Computed values

Co₂In₃MnS₈ (space group #166); SevenNet-l3i5 (machine-learned potential); atomic volume 20 Å³ per atom
B₆Mn₄O₁₂Te (space group #217); r2SCAN+U; atomic volume 11 Å³ per atom
CPu₂S (space group #166); r²SCAN; atomic volume 19 Å³ per atom
Ba3Hf3Sb5P (space group Cm); HSE; atomic volume 31 Å³ per atom